First-principles data

Ti4VRu3 [#47] | r²SCAN | Ti-3d N(EF) per eV per Ti atom: 0.50 | V-3d N(EF) per eV per V atom: 0.66 | Ru-4d N(EF) per eV per Ru atom: 0.14
Ca2Ni2In [#71] | r²SCAN | Ca-3d N(EF) per eV per Ca atom: 0.35 | Ni-3d N(EF) per eV per Ni atom: 0.64 | In-5s N(EF) per eV per In atom: 0.043 | In-5p N(EF) per eV per In atom: 1.01
Y2Zn3Ge4 [Cmce] | r²SCAN | Y-4d N(EF) per eV per Y atom: 0.37 | Zn-3d N(EF) per eV per Zn atom: 0.018 | Ge-4s N(EF) per eV per Ge atom: 0.038 | Ge-4p N(EF) per eV per Ge atom: 0.40
BaCuIn2Sn [#107] | r²SCAN | Ba-5d N(EF) per eV per Ba atom: 0.34 | Cu-3d N(EF) per eV per Cu atom: 0.091 | In-5s N(EF) per eV per In atom: 0.092 | In-5p N(EF) per eV per In atom: 0.29 | Sn-5s N(EF) per eV per Sn atom: 0.012 | Sn-5p N(EF) per eV per Sn atom: 0.42
HfZrTiPd4P4 [#6] | r²SCAN | Hf-5d N(EF) per eV per Hf atom: 0.12 | Zr-4d N(EF) per eV per Zr atom: 0.19 | Ti-3d N(EF) per eV per Ti atom: 0.36 | Pd-4d N(EF) per eV per Pd atom: 0.067 | P-3p N(EF) per eV per P atom: 0.066
Ni5RuPt4 [#123] | r²SCAN | Ni-3d N(EF) per eV per Ni atom: 1.07 | Ru-4d N(EF) per eV per Ru atom: 1.18 | Pt-5d N(EF) per eV per Pt atom: 0.53
VPd5 [Cmmm] | r²SCAN | V-3d N(EF) per eV per V atom: 1.82 | Pd-4d N(EF) per eV per Pd atom: 0.77
Ti6FeSb2 [#189] | r²SCAN | Ti-3d N(EF) per eV per Ti atom: 1.01 | Fe-3d N(EF) per eV per Fe atom: 0.86 | Sb-5s N(EF) per eV per Sb atom: 0.003 | Sb-5p N(EF) per eV per Sb atom: 0.056
CePdSb2 [#129] | r²SCAN | Ce-5d N(EF) per eV per Ce atom: 0.53 | Ce-4f N(EF) per eV per Ce atom: 1.04 | Pd-4d N(EF) per eV per Pd atom: 0.42 | Sb-5s N(EF) per eV per Sb atom: 0.022 | Sb-5p N(EF) per eV per Sb atom: 0.46
Y2Sc3Ga4 [#14] | r²SCAN | Y-4d N(EF) per eV per Y atom: 0.63 | Sc-3d N(EF) per eV per Sc atom: 0.61 | Ga-4s N(EF) per eV per Ga atom: 0.009 | Ga-4p N(EF) per eV per Ga atom: 0.37
ZnAs [#2] | r²SCAN | Zn-3d N(EF) per eV per Zn atom: 0.002 | As-4s N(EF) per eV per As atom: 0.007 | As-4p N(EF) per eV per As atom: 0.064
Hf6RhSb2 [#189] | r²SCAN | Hf-5d N(EF) per eV per Hf atom: 0.63 | Rh-4d N(EF) per eV per Rh atom: 0.27 | Sb-5s N(EF) per eV per Sb atom: 0.006 | Sb-5p N(EF) per eV per Sb atom: 0.044
FeRh2Ir8 [#12] | r²SCAN | Fe-3d N(EF) per eV per Fe atom: 0.69 | Rh-4d N(EF) per eV per Rh atom: 1.13 | Ir-5d N(EF) per eV per Ir atom: 0.87
SrCa2Mg3 [P4/mmm] | r²SCAN | Sr-4d N(EF) per eV per Sr atom: 1.08 | Ca-3d N(EF) per eV per Ca atom: 0.86
Ni5Ga3Si2 [#63] | r²SCAN | Ni-3d N(EF) per eV per Ni atom: 0.42 | Ga-4s N(EF) per eV per Ga atom: 0.033 | Ga-4p N(EF) per eV per Ga atom: 0.18 | Si-3p N(EF) per eV per Si atom: 0.21
Sc2Zn7 [Cmcm] | r²SCAN | Sc-3d N(EF) per eV per Sc atom: 0.83 | Zn-3d N(EF) per eV per Zn atom: 0.008
Ca6AgZn [#139] | r²SCAN | Ca-3d N(EF) per eV per Ca atom: 0.84 | Ag-4d N(EF) per eV per Ag atom: 0.038 | Zn-3d N(EF) per eV per Zn atom: 0.006
Sc2Cu7 [#166] | r²SCAN | Sc-3d N(EF) per eV per Sc atom: 1.33 | Cu-3d N(EF) per eV per Cu atom: 0.16
YAuIn3 [#107] | r²SCAN | Y-4d N(EF) per eV per Y atom: 0.49 | Au-5d N(EF) per eV per Au atom: 0.040 | In-5s N(EF) per eV per In atom: 0.033 | In-5p N(EF) per eV per In atom: 0.14
Y3BiSb2 [P-3m1] | r2SCAN+rVV10 | Y-4d N(EF) per eV per Y atom: 0.14 | Bi-6s N(EF) per eV per Bi atom: 0.00 | Bi-6p N(EF) per eV per Bi atom: 0.098 | Sb-5s N(EF) per eV per Sb atom: 0.00 | Sb-5p N(EF) per eV per Sb atom: 0.076
Mo2SbS2 [P21/m] | r²SCAN | Mo-4d N(EF) per eV per Mo atom: 0.71 | Sb-5s N(EF) per eV per Sb atom: 0.011 | Sb-5p N(EF) per eV per Sb atom: 0.12 | S-3p N(EF) per eV per S atom: 0.080
Sc3CoIn3Ge2 [#189] | r²SCAN | Sc-3d N(EF) per eV per Sc atom: 0.54 | Co-3d N(EF) per eV per Co atom: 0.36 | In-5s N(EF) per eV per In atom: 0.013 | In-5p N(EF) per eV per In atom: 0.12 | Ge-4s N(EF) per eV per Ge atom: 0.012 | Ge-4p N(EF) per eV per Ge atom: 0.066
YNi2Al [R-3m] | r²SCAN | Y-4d N(EF) per eV per Y atom: 0.62 | Ni-3d N(EF) per eV per Ni atom: 0.43 | Al-3p N(EF) per eV per Al atom: 0.54
Sr2Pd3AuZn4 [#115] | r²SCAN | Sr-4d N(EF) per eV per Sr atom: 0.45 | Pd-4d N(EF) per eV per Pd atom: 0.14 | Au-5d N(EF) per eV per Au atom: 0.074 | Zn-3d N(EF) per eV per Zn atom: 0.006
MgCu2Ga4 [#12] | r²SCAN | Cu-3d N(EF) per eV per Cu atom: 0.096 | Ga-4s N(EF) per eV per Ga atom: 0.083 | Ga-4p N(EF) per eV per Ga atom: 0.28
Mg2PdZn [#63] | r²SCAN | Pd-4d N(EF) per eV per Pd atom: 0.12 | Zn-3d N(EF) per eV per Zn atom: 0.007
BaMg5 [#216] | r²SCAN | Ba-5d N(EF) per eV per Ba atom: 1.26
Ba3Zn9In2 [#71] | r²SCAN | Ba-5d N(EF) per eV per Ba atom: 0.91 | Zn-3d N(EF) per eV per Zn atom: 0.007 | In-5s N(EF) per eV per In atom: 0.048 | In-5p N(EF) per eV per In atom: 0.39
Sc2PtCu [Fm-3m] | r²SCAN | Sc-3d N(EF) per eV per Sc atom: 0.64 | Pt-5d N(EF) per eV per Pt atom: 0.18 | Cu-3d N(EF) per eV per Cu atom: 0.12
MgZr2Ag [#99] | r²SCAN | Zr-4d N(EF) per eV per Zr atom: 0.71 | Ag-4d N(EF) per eV per Ag atom: 0.033
PtAsBr [#131] | r2SCAN+rVV10 | Pt-5d N(EF) per eV per Pt atom: 0.21 | As-4s N(EF) per eV per As atom: 0.058 | As-4p N(EF) per eV per As atom: 0.14 | Br-4p N(EF) per eV per Br atom: 0.083
In8GaBi2 [#12] | r²SCAN | In-5s N(EF) per eV per In atom: 0.11 | In-5p N(EF) per eV per In atom: 0.29 | Ga-4s N(EF) per eV per Ga atom: 0.11 | Ga-4p N(EF) per eV per Ga atom: 0.25 | Bi-6s N(EF) per eV per Bi atom: 0.048 | Bi-6p N(EF) per eV per Bi atom: 0.54